Calculated properties

At the r2SCAN+rVV10 with HSE06 band edges level, interstitial S (Sᵢ) in 2H-SnS₂ shows a PL band width W(300 K) for electron capture by the +1 state of 0.31 eV.
At the DFT (PBEsol) level, CsRb₅Au₂Br₄ (C2/m) (-0.5% biaxial strain in the (001) plane) shows a lowest zone-center optical phonon frequency (negative if imaginary) of 31.80 cm-1, an average high-frequency dielectric constant of 2.997 and a zero-frequency electronic refractive index (directional average) of 1.731.
At the DFT (r2SCAN) level, SrZrAs₂O₈ (C2/m) shows a lowest zone-center optical phonon frequency (negative if imaginary) of -41.16 cm-1, an average high-frequency dielectric constant of 3.118 and a zero-frequency electronic refractive index (directional average) of 1.766.
According to PBEsol + spin-orbit coupling, WGe₂ (Pnma) has a plasma frequency ωp of 1.5 eV, an rms Fermi velocity of 0.31 ×10⁶ m/s, an Allen–Dynes logarithmically averaged phonon energy of 20 meV, an α²F(ω)/ω-weighted RMS phonon energy of 23 meV, an Eliashberg function moment 2∫ω α²F(ω) dω of 54 meV² and a phonon energy at which the cumulative electron-phonon coupling λ(ω) reaches half its total of 23 meV.
According to DFT (r2SCAN), BaCa₃Au₂O₄Cl₂ (Pm) has a S-wave velocity of the polycrystalline material of 1.935 km s⁻¹ and a Debye temperature from elastic wave velocities of 236.5 K.
According to hybrid DFT (HSE06), Pd₂N₂F₃ (C2/m) has a maximum absolute site-projected moment within Pd spheres of 0.37 μB.
At the DFT (r2SCAN) level, alpha-Sr₃(PO₄)₂ (R3̄m) shows an average linear thermal expansion coefficient at 100 K of 11.1 ×10⁻⁶ K⁻¹, an average linear thermal expansion coefficient at 200 K of 14.5 ×10⁻⁶ K⁻¹, an average linear thermal expansion coefficient at 300 K of 15.7 ×10⁻⁶ K⁻¹, an average linear thermal expansion coefficient at 400 K of 16.3 ×10⁻⁶ K⁻¹, an average linear thermal expansion coefficient at 500 K of 16.7 ×10⁻⁶ K⁻¹ and an average linear thermal expansion coefficient at 700 K of 17.1 ×10⁻⁶ K⁻¹.
At the r2SCAN shifted to the HSE06 gap level, NaGaS₃ (P2₁) shows a n(0) of 2.14, an ε_inf of 4.59, an index of refraction at 589 nm of 2.24, a long-wavelength birefringence of 0.194, a birefringence value (Δn) at λ = 589 nm of 0.235 and an Abbe number of 15.
At the hybrid DFT (HSE06) level, Co₂WSi₂ (I4/mmm) shows a heat of formation of 0.04 eV/atom.
According to r2SCAN+rVV10, amorphous As–Se (29 at.% As and 71 at.% Se) (remark: a learned potential made the glass) has a mass per unit volume of 4.345 g cm⁻³, a tensile modulus of 14.133 GPa, a mean coordination number (MCN) of 2.287, a bond length (mean) of 2.410 Å and a ΔEf of 0.002 eV/atom.
At the DFT (r2SCAN) level, La₂Ru₂In (Immm) shows a lanthanum electric field gradient (Vzz) of -8.14 ×10²¹ V/m², a La quadrupolar asymmetry parameter ηQ of 0.69, a modulus of the lanthanum nuclear quadrupole coupling e²Qq/h of 40.6 MHz, a highest NQR transition frequency for La of 8.25 MHz, a ruthenium electric field gradient (Vzz) of -0.99 ×10²¹ V/m² and a Ru quadrupolar asymmetry parameter ηQ of 0.36.
According to DFT (r2SCAN), NbZn16 (Cmcm) has an average volume of niobium atoms by Bader partitioning of 15.7 Å3 and an average volume of zinc atoms by Bader partitioning of 14.4 Å3.
According to hybrid DFT (HSE06), RuO(SO₄) (C2/c) has a maximum absolute site-projected moment within Ru spheres of 0.80 μB.
According to DFT (r2SCAN), EuAgTiO₄ (Pbcm) has a mean Bader charge on silver atoms of 0.67 e, a mean Bader charge on europium atoms of 2.06 e, a mean Bader charge on titanium atoms of 2.29 e and a mean Bader charge on oxygen atoms of -1.26 e.
According to r2SCAN with HSE06 band edges, a Sn vacancy defect (VSn) in Cu₂CdSnSe₂S₂ (Fmm2) has an unpaired-spin count for q = +2 of 0.00, an unpaired-spin count for q = +1 of 1, an unpaired-spin count for q = 0 of 0.00 and an unpaired-spin count for q = -2 of 0.00.
In experiments on ZrSiO4 (amorphous), the band gap is 6.0 eV. According to hybrid DFT (HSE06), ZrSiO₄ (P4/nbm) has a computed energy band gap of 5.13 eV.
According to DFT (r2SCAN), Gd₂SiO₅ (P2₁/c) has an RMS atomic displacement (Gd, a axis, 298 K) of 0.069 Å, a b-axis RMS displacement of Gd at 298 K of 0.072 Å, an rms displacement of Gd along c at 298 K of 0.064 Å, an RMS atomic displacement (Si, a axis, 298 K) of 0.061 Å, a b-axis RMS displacement of Si at 298 K of 0.069 Å and an rms displacement of Si along c at 298 K of 0.065 Å.
According to r2SCAN+rVV10 with HSE06 band edges, Ba₂In₂O₅ (100) (Ima2) deposited on CuCrO₂ (11̄02) (R3̄m) has a band offset VBM(Ba₂In₂O₅) − VBM(CuCrO₂) of 1.32 eV and a band offset CBM(Ba₂In₂O₅) − CBM(CuCrO₂) of 0.24 eV.
According to hybrid DFT (HSE06), HfTi₄N₄ (I4/m) has a computed energy band gap of 0.00 eV.
According to DFT (r2SCAN), NiPd2Pt (P4/mmm) has a spectral reflectance R(λ) at 450 nm of 64 %, a spectral reflectance R(λ) at 550 nm of 70 %, a spectral reflectance R(λ) at 633 nm of 74 % and a spectral reflectance R(λ) at 650 nm of 75 %.
According to r2SCAN+rVV10, BiGaSe₃ (P2₁/m) has a computed Eg^dir of 0.88 eV and a computed band gap with SOC of 0.45 eV.
According to DFT (r2SCAN), HfFe4Ni15 (P4/mmm) has a Fe-site μ_spin magnitude (incl. SOC) of 3.23 μB and a net spin moment with SOC of 21.17 μB per formula unit.
At the rVV10 level, a sheet of AgNCO (P2₁/m) (3 layers) shows an energy of cleavage of 0.65 J/m^2.
According to r2SCAN with HSE06 band edges, a Cu vacancy defect (VCu) in Cu₂ZnSnSeS₃ (P1) (site 1a at 0.21 0.74 0.47, in the growth that favours it most) has a midgap formation energy of 0.49 eV.